DFT results

- TiMn₂ Laves phase(0001) surface, outermost layer Mn, subsurface Ti: r2SCAN meta-GGA work function φ 3.50 eV
- Nd3Cu4Ge4 (Immm), (001) surface, ending in NdGe2 over Nd: r2SCAN meta-GGA work function φ 3.99 eV
- rhombohedral CuGePS(0001) surface (R3m), outermost layer P, subsurface Ge: r2SCAN meta-GGA work function φ 5.27 eV
- hexagonal YPtAs(0001) surface (P6₃/mmc), outermost layer half a plane of Y, subsurface As: r2SCAN meta-GGA work function φ 2.20 eV
- orthorhombic KAu₃Sn₃(100) surface (Pmmn), 9.3 Å thin film: DFT (PBEsol) work function φ 3.92 eV
- hexagonal Ba₅Ga₂Al₃Sn(101̄1) surface (P6̄m2), outermost layer Ba, subsurface half a plane of Ba and GaAl₂Sn: r2SCAN meta-GGA work function φ 2.10 eV
- cubic WRu₃(100) surface (Pm3̄m), outermost layer WRu, subsurface 2 Ru: r2SCAN meta-GGA work function φ 4.93 eV
- Eu2Rh5B4 (Fmmm), (111) surface, ending in Rh over Eu: r2SCAN meta-GGA work function φ 3.46 eV
- hexagonal argentous fluoride(101̄0) surface (P6₃/mmc), 13.2 Å thin film: vdW-DF3-opt1 work function φ 5.54 eV
- monoclinic Y₂GaSn(101̄) surface (P2₁/m): r2SCAN meta-GGA work function φ 2.73 eV
- La3Cu2Zn7 (C2/m), (100) surface, 13.2 Å film: HSE12s work function φ 3.13 eV
- hexagonal Zr₅Sn₃(101̄0) surface (P6₃/mcm): r2SCAN meta-GGA work function φ 4.31 eV
- hexagonal PtAuAg₂(112̄0) surface (P6̄m2), 7.0 Å thin film: DFT-LDA work function φ 4.73 eV
- LaSnBi (Cmcm), (021) surface: r2SCAN+rVV10 work function φ 4.35 eV
- MnAl3 (P42/mnm), (100) surface: r2SCAN meta-GGA work function φ 3.77 eV
- orthorhombic Pd₃Te₂(110) surface (Cmcm), 7.4 Å thin film: DFT (PBEsol) work function φ 4.68 eV
- cubic V₃Sn(110) surface (Pm3̄n), outermost layer 2 V, subsurface V: r2SCAN meta-GGA work function φ 3.89 eV
- tetragonal ordered Ti₂MnIn₀.₅Al₀.₅(113) surface (P4̄m2): r2SCAN meta-GGA work function φ 4.03 eV
- MoCoB (Pnma), (100) surface, ending in half a plane of Mo over Mo: r2SCAN meta-GGA work function φ 4.01 eV
- tetragonal YTh₂MnC₃(110) surface (P4/mmm): r2SCAN meta-GGA work function φ 2.94 eV
- rhombohedral V₂PdC(101̄1) surface (R3̄m), outermost layer V, subsurface C: r2SCAN meta-GGA work function φ 3.58 eV
- orthorhombic CaRu₂Al₁₀(111) surface (Cmcm), outermost layer half a plane of Ru, subsurface Al: r2SCAN meta-GGA work function φ 4.00 eV
- tetragonal Mo₂TcGe(112) surface (P4₂/mmc): DFT (PBEsol) work function φ 4.36 eV
- CaC12 (P6/mmm), sheet, 2 layers: HSE06+D3(BJ) (remark: doubtful) work function φ 3.47 eV
- Rh2CoSn (I4/mmm), (101) surface, ending in Sn over Rh: r2SCAN meta-GGA work function φ 4.47 eV
- MgHf3S6 (C2/m), (10-1) surface: r2SCAN+rVV10 work function φ 3.86 eV
- orthorhombic Cr₅MnRh₆(010) surface (Cmmm), 16.9 Å thin film: r2SCAN meta-GGA (remark: not the ground state; doubtful) work function φ 4.65 eV
- BaAuZnGa2 (I-4m2), (100) surface, 9.2 Å film: r2SCAN meta-GGA work function φ 3.56 eV
- tetragonal Ce₂NiGa₁₀(101) surface (I4/mmm), outermost layer Ga, subsurface Ga, Ga, Ga and Ce: r2SCAN meta-GGA work function φ 4.17 eV
- rhombohedral Bi₆SeO₁₂(101̄1) surface (R3̄), outermost layer O, subsurface Bi: r2SCAN meta-GGA work function φ 5.24 eV
- tetragonal Ta₂VFe(110) surface (P4/mmm), 4.3 Å thin film: MGGAC (remark: doubtful) work function φ 4.56 eV
- cubic Ba₂CoH₆(331) surface (Fm3̄m): r2SCAN meta-GGA work function φ 1.99 eV